Calculated properties

crystal; functional; result
Bi (0001) grown on cubic C (111); r2SCAN+rVV10; shortest interfacial contact distance 2.40 Å
W2C (101) grown on TlBiS2 (0001); r2SCAN+rVV10; shortest interfacial contact distance 2.35 Å
AlB2-type YSi2 (10-11) grown on AlN (11-20); r2SCAN+rVV10; "shortest interfacial contact distance 1.82 Å; interfacial dipole 0.516 eV"
YIr2 (100) grown on CdO (100); r2SCAN+rVV10; "shortest interfacial contact distance 2.19 Å; interfacial dipole -0.854 eV"
cubic C (110) grown on LiZnN (110); r2SCAN+rVV10; shortest interfacial contact distance 1.36 Å
Pm-3m HoTl(110) on F-43m ZnTe(110); r2SCAN+rVV10; "shortest interfacial contact distance 2.73 Å; interfacial dipole -0.468 eV"
SiTe2 (0001) grown on Ga2Te5 (101); r2SCAN+rVV10; "shortest interfacial contact distance 2.71 Å; interfacial dipole 0.10 eV"
Sb (0001) grown on SnO (001); r2SCAN+rVV10; "shortest interfacial contact distance 3.55 Å; interfacial dipole 0.263 eV"
6H SiC (10-10) grown on PbS (100); r2SCAN+rVV10; shortest interfacial contact distance 1.83 Å
NiSb2 (110) grown on ZnSb2O6 (101), fit 2; r2SCAN+rVV10; "shortest interfacial contact distance 1.94 Å; interfacial dipole -1.48 eV"
ScSi (010) grown on CaO (100); r2SCAN+rVV10; "shortest interfacial contact distance 2.38 Å; interfacial dipole 2.08 eV"
AlB2-type YSi2 (11-20) grown on BeP2 (110); r2SCAN+rVV10; "shortest interfacial contact distance 2.30 Å; interfacial dipole -1.46 eV"
ZnGa2O4 (100) grown on ZnCr2O4 (100); r2SCAN+rVV10; "shortest interfacial contact distance 1.96 Å; interfacial dipole 0.337 eV"
HoHg (110) grown on AlNbO4 (110); r2SCAN+rVV10; "shortest interfacial contact distance 2.25 Å; interfacial dipole 0.0174 eV"
MoP (10-11) grown on GaSb (110); r2SCAN+rVV10; "shortest interfacial contact distance 2.52 Å; interfacial dipole -0.0574 eV"
Ti5Te4 (110) grown on Bi2Se3 (0001); r2SCAN+rVV10; "shortest interfacial contact distance 2.70 Å; interfacial dipole -0.84 eV"
Nb3Te (100) grown on YScO3 (100); r2SCAN+rVV10; "shortest interfacial contact distance 2.12 Å; interfacial dipole 0.96 eV"
Bi2Ru2O7 (110) grown on TiPtGe (110); r2SCAN+rVV10; "shortest interfacial contact distance 1.79 Å; interfacial dipole -0.11 eV"
Ni2Si (001) grown on CuPN2 (110); r2SCAN+rVV10; "shortest interfacial contact distance 1.77 Å; interfacial dipole -0.57 eV"
TiAl (101) grown on trigonal Si3N4 (10-10); r2SCAN+rVV10; "shortest interfacial contact distance 1.90 Å; interfacial dipole -1.61 eV"
Pm-3m HfRu(110) on P-6m2 GaSe(0001); r2SCAN+rVV10; "shortest interfacial contact distance 2.45 Å; interfacial dipole 0.248 eV"
Fm-3m SrF2(110) on P3221 SiO2(10-11), fit 2; r2SCAN+rVV10; shortest interfacial contact distance 1.61 Å
R-3m CuRhO2(10-14) on I4/mmm Ca4As2O(001); r2SCAN+rVV10; shortest interfacial contact distance 1.92 Å
WC (10-10) grown on NaI (100); r2SCAN+rVV10; "shortest interfacial contact distance 3.24 Å; interfacial dipole 0.36 eV"